Simulation summary

## lithium protactinium vanadium selenide (Li₃Pa₃VSe₈) (R3̄m, No. 166)
r2SCAN meta-GGA results
unit-cell volume (hexagonal axes): 1098 Å³
number of formula units Z: 3
volume per atom: 24.41 Å³

## Pt₂In₃ intermetallic (P3̄m1, No. 164)
DFT (PBE) results
unit cell volume: 103.8 Å³
number of formula units Z: 1
volume per atom: 20.76 Å³

## Pb2Sn2S2TeSe (C2/m)
PET-OMat-S (machine-learned potential) results
remark: doubtful: the cells may differ in a second way, such as a distortion that only some of them made, so their differences needn't come from the stated change
unit cell volume: 923.2 Å³
number of formula units Z: 4
volume per atom: 28.85 Å³

## LaRhSe (P3m1)
r2SCAN meta-GGA results
volume of the unit cell: 64.65 Å³
number of formula units Z: 1
volume per atom: 21.55 Å³

## tin(IV) hydride (SnH₄) (Pban, No. 50)
PET-OMat-S+D3(BJ) (machine-learned potential) results
cell volume V: 150.9 Å³
number of formula units Z: 2

## Ca₂CoPt₃ intermetallic (C2/m, No. 12)
DFT (PBEsol) results
cell volume (Z = 2): 208.3 Å³

## lithium copper phosphide (LiCu₂P) (P3̄m1, No. 164)
DFT-LDA results
volume of the unit cell: 97.92 Å³
number of atoms in the cell: 8

## CaTlGa (P-6m2)
r2SCAN meta-GGA results
unit cell volume: 147.6 Å³
number of formula units Z: 2

## BaCu2GeS4 (P3121)
r2SCAN meta-GGA results
unit cell volume: 519.1 Å³
number of formula units Z: 3

## MgZn3O4 (Pm)
r2SCAN meta-GGA results
unit cell volume (8 atoms): 94.83 Å³

## Ca3SeTe2 (P-3m1)
PET-MAD-S 1.6 (machine-learned potential) results
volume of the conventional unit cell: 182.0 Å³
number of formula units Z: 1
volume per atom: 30.34 Å³

## lithium auride (LiAu) (R3̄m, No. 166)
PET-OMat-S (machine-learned potential) results
conventional cell volume (hexagonal axes, 6 atoms): 96.67 Å³